Calculated properties

Task: estimate the DFT (r2SCAN) result for ZnGa2GeAs4 (space group I-42m).
Answer: cell volume V 362.2 Å³ and number of atoms in the cell 16

Q: What does PBEsol+D3(BJ) give for LuBiO3 (space group R3c)?
A: The unit cell volume (hexagonal axes) is 437.6 Å³ and the number of formula units Z is 6.

Q: What does SevenNet-0 (machine-learned potential) give for L12 Mn3Ge (space group Pm-3m)?
A: The conventional cell volume (Z = 1) is 48.90 Å³.

Q: What does r2SCAN+rVV10 give for VSbI2 (space group P-3m1)?
A: The unit cell volume is 267.3 Å³ and the number of atoms in the cell is 8.

Task: estimate the rev-vdW-DF2 result for BaGaAlS4 (space group P4/nbm).
Answer: unit cell volume (Z = 2) 365.2 Å³

Task: estimate the DFT (r2SCAN) result for CrMn2ZnN (space group P4/mmm).
Answer: volume of the unit cell (5 atoms) 61.65 Å³ and volume per atom 12.33 Å³

Q: What does DFT (r2SCAN) give for rhombohedral LaAlO3?
A: The cell volume V (hexagonal axes) is 326.7 Å³, the number of atoms in the cell is 30 and the volume per atom is 10.89 Å³.

Task: estimate the PET-OMAD-S (machine-learned potential) result for ScGaN2 (space group P4/mmm).
Answer: cell volume (4 atoms) 41.75 Å³

Task: estimate the DFT (r2SCAN) result for VCo5Pt2 (space group Amm2).
Answer: cell volume V (Z = 2) 195.8 Å³ and volume per atom 12.24 Å³

Q: What does hybrid DFT (HSE06) give for AgAu5Cu (space group Imm2)?
A: The volume of the conventional unit cell is 236.3 Å³ and the number of atoms in the cell is 14.

Task: estimate the DFT (r2SCAN) result for La3ScAg4 (space group P4/mmm).
Answer: volume of the conventional unit cell 204.2 Å³ and number of formula units Z 1

Q: What does r2SCAN+U give for BaZnMnF7 (space group P21/c)?
A: The conventional cell volume (40 atoms) is 530.4 Å³.

Q: What does DFT-PBEsol give for Ni3Al2Sn (space group P-3m1)?
A: The volume of the conventional unit cell is 77.43 Å³ and the number of atoms in the cell is 6.

Task: estimate the DFT (r2SCAN) result for Pd5Zn2Sb (space group Fmm2).
Answer: cell volume V 490.2 Å³ and number of formula units Z 4

Task: estimate the DFT-PBE result for MnFePt2 (space group Pmmm) (remark: not the ground state).
Answer: unit cell volume 57.88 Å³ and number of formula units Z 1

Task: estimate the r2SCAN+rVV10 result for Tl3Mn2SbSe6 (space group C2/m).
Answer: volume of the conventional unit cell (24 atoms) 593.8 Å³ and volume per atom 24.74 Å³

Task: estimate the PET-OMAD-S (machine-learned potential) result for AlB2-type LuB2.
Answer: volume of the conventional unit cell (3 atoms) 32.77 Å³ and volume per atom 10.92 Å³

Q: What does DFT (r2SCAN) give for ScZrFeRu (space group F-43m)?
A: The unit cell volume is 257.1 Å³, the number of atoms in the cell is 16 and the volume per atom is 16.07 Å³.

Task: estimate the r2SCAN+U result for Ra2CoMoO6 (space group Fm-3m).
Answer: cell volume V (40 atoms) 556.8 Å³

Q: What does MACE-MPA-0 (machine-learned potential) give for La3Ni2Si3 (space group Cmcm)?
A: The unit-cell volume (32 atoms) is 704.8 Å³ and the volume per atom is 22.02 Å³.

Task: estimate the DFT (r2SCAN) result for Sn3As4 (space group P-43m).
Answer: unit cell volume 196.7 Å³ and number of atoms in the cell 7

Q: What does DFT (r2SCAN) give for LiNi2F5 (space group I4_1/amd)?
A: The unit cell volume (32 atoms) is 398.4 Å³.

Task: estimate the MACE-MPA-0 (machine-learned potential) result for Zn2PtSn (space group Cmc2_1).
Answer: unit cell volume 294.0 Å³ and number of formula units Z 4

Task: estimate the MACE-MPA-0 (machine-learned potential) result for ZrRuCoGa (space group P-42m).
Answer: conventional cell volume 237.3 Å³, number of formula units Z 4 and volume per atom 14.83 Å³